P4/mmm MnIr (110)/R-3c Al2O3 (11-23) stack / r2SCAN+rVV10 with HSE06 band edges (remark: this method failed a lab check: a barrier's change between two metals on one substrate) / electron Schottky barrier: 4.24 eV / hole Schottky barrier: 3.96 eV
Cmcm ZrSi2 (001)/R-3c TeO3 (11-20) stack / r2SCAN+rVV10 with HSE06 band edges (remark: this method failed a lab check: a barrier's change between two metals on one substrate) / electron Schottky barrier: -0.27 eV / hole Schottky barrier: 3.41 eV
substitutional Zr on the Co site at the CoSi2(001)/Si(001) interface with a half-filled Co layer, 1.69 × 10¹⁴ atoms per square centimeter / HSE (remark: another sort of site lies lower; a lone dopant may differ; an idealized interface; the same calculation in r2SCAN failed its lab check) / barrier height for electrons (Φ_B,n): 0.24 eV / hole barrier height: 0.92 eV
Ni (001) deposited on Y2SiO5 (001) / r2SCAN+rVV10 with HSE06 band edges / electron Schottky barrier: 3.39 eV
Al (111)/1L-SnS junction / r2SCAN+rVV10 with HSE06 band edges (remark: this method failed a lab check: a barrier's change between two contacts, against spectra) / electron Schottky barrier: 0.838 eV / hole Schottky barrier: 1.30 eV
P42/mnm IrO2 (100)/R-3m RbDyO2 (0001) stack / r2SCAN+rVV10 with HSE06 band edges (remark: this method failed a lab check: a barrier's change between two metals on one substrate; 4f levels left out) / electron Schottky barrier: 4.30 eV / hole Schottky barrier: 0.73 eV
Fm-3m ScSe (100)/Fm-3m KF (100) stack, lattice match 2 / r2SCAN+rVV10 with HSE06 band edges (remark: this method failed a lab check: a barrier's change between two metals on one substrate) / electron Schottky barrier: 0.974 eV / hole Schottky barrier: 7.43 eV
PtGe/AlGaN2 (10-10) / r2SCAN with HSE06 band edges (remark: this method failed its lab check) / electron Schottky barrier: 2.07 eV / hole Schottky barrier: 2.11 eV
amorphous HfTiO4 on 4H-SiC / r2SCAN with hybrid band edges (remark: a learned potential made the glass; this method failed a lab check: barrier for electrons) / conduction band offset of the insulator with respect to the semiconductor: -0.003 eV